Computed values

C₂₄H₃₄O₂S₂ in P-1 was studied in r2SCAN+rVV10, where its unit cell volume equals 538.2 Å³ and its number of formula units Z equals 1. Cu₂Al₃ in P-3m1 was studied in DFT-PBEsol, where its unit cell volume equals 72.48 Å³ and its number of atoms in the cell equals 5. TiTaSi2 in Pmm2 was studied in DFT-PBEsol, where its unit cell volume (4 atoms) equals 59.36 Å³. Pb₅S₂SeTe₂ in I4mm was studied in PET-MAD-S 1.6 (machine-learned potential), where its unit cell volume equals 625.8 Å³ and its number of atoms in the cell equals 20. Ti₈Nb₂Os in C2/m was studied in DFT-r2SCAN, where its unit cell volume (Z = 2) equals 371.4 Å³. Ga2S2Te in I4/mmm was studied in DFT-r2SCAN, where its unit cell volume (Z = 2) equals 197.6 Å³. Mg3PbBi in P3m1 was studied in DFT-r2SCAN, where its unit cell volume equals 138.6 Å³, its number of formula units Z equals 1 and its volume per atom equals 27.72 Å³. AmTiSbO₆ in P312 was studied in DFT-r2SCAN, where its unit cell volume (Z = 1) equals 118.4 Å³. iron(III) oxide bromide (FeOBr) in P3m1 was studied in r2SCAN+U+rVV10, where its unit cell volume equals 50.04 Å³, its number of formula units Z equals 1 and its volume per atom equals 16.68 Å³. K₈O₃Br₂ in C2/m was studied in r2SCAN+rVV10, where its unit cell volume (Z = 2) equals 808.3 Å³. Within PBE+SOC, cubic caesium tin chloride is found to have a unit cell volume (5 atoms) of 179.4 Å³. Within DFT-r2SCAN, Sn₄Ge₂HfSiO₁₆ in Fmmm is found to have a unit cell volume of 1047 Å³, a number of formula units Z of 4 and a volume per atom of 10.90 Å³. W6PtAl in Pm-3 was studied in DFT-r2SCAN, where its unit cell volume equals 124.2 Å³ and its number of formula units Z equals 1. Within r2SCAN+rVV10, BaThSbS in P4/nmm is found to have a unit cell volume (24 atoms) of 771.8 Å³. Within MS2, rock-salt strontium monotelluride is found to have a unit cell volume of 299.8 Å³ and a number of formula units Z of 4. Within GFN1-xTB (tight binding), 19H-carborundum in P3m1 is found to have a unit cell volume (Z = 19) of 429.1 Å³ and a volume per atom of 11.29 Å³. Ga₃AlN₃Sb in Pm was studied in DFT-r2SCAN, where its unit cell volume (Z = 1) equals 126.0 Å³. Within DFT-PBEsol, CaAl₃Au₄ in P4/mmm is found to have a unit cell volume (Z = 1) of 140.1 Å³ and a volume per atom of 17.51 Å³. Within DFT-r2SCAN, Rh₂SiSe₅ in P2/m is found to have a unit cell volume of 347.5 Å³, a number of atoms in the cell of 16 and a volume per atom of 21.72 Å³. In₂Ga₃P₃Te₃ in Pmm2 was studied in DFT-r2SCAN, where its unit cell volume equals 296.2 Å³ and its number of formula units Z equals 1. Within WC, MgCdS₂ in R3m is found to have a unit cell volume (hexagonal axes) of 283.2 Å³, a number of formula units Z of 3 and a volume per atom of 23.60 Å³. Within PET-OMat-S (machine-learned potential), Cs₃NaMoWO₈ in P3m1 is found to have a unit cell volume of 305.4 Å³ and a number of atoms in the cell of 14. Within DFT-PBE, ordered Cs₀.₅Rb₀.₅F in P4/mmm is found to have a unit cell volume (4 atoms) of 107.5 Å³. Within DFT-PBEsol, BaAgSb in P6₃/mmc is found to have a unit cell volume (Z = 2) of 181.9 Å³ and a volume per atom of 30.32 Å³. Mg₃SiTe in Pm-3m was studied in DFT-r2SCAN, where its unit cell volume (5 atoms) equals 126.4 Å³. Within r2SCAN+U, LiFeCrNbO₆ in R3 is found to have a unit cell volume (hexagonal axes) of 309.0 Å³ and a number of formula units Z of 3. permanganate of potash (KMnO₄) in Pnna was studied in DFT-HSE06, where its unit cell volume (Z = 4) equals 431.5 Å³ and its volume per atom equals 17.98 Å³. Within DFT-r2SCAN, Cs₂SnBr₂Cl₄ in I4/mmm is found to have a unit cell volume (Z = 2) of 602.6 Å³. Within r2SCAN+U+rVV10, manganous iodide (MnI₂) in Pbcn is found to have a unit cell volume of 398.5 Å³, a number of formula units Z of 4 and a volume per atom of 33.21 Å³. L12 Pd3Sn in Pm-3m was studied in DFT-r2SCAN, where its unit cell volume equals 64.56 Å³ and its number of atoms in the cell equals 4. Within DFT-r2SCAN, Nb₂V₃Ge in P6₃/mmc is found to have a unit cell volume (12 atoms) of 179.8 Å³ and a volume per atom of 14.98 Å³. CsCl-type MgAg was studied in PW91, where its unit cell volume equals 36.88 Å³ and its number of formula units Z equals 1.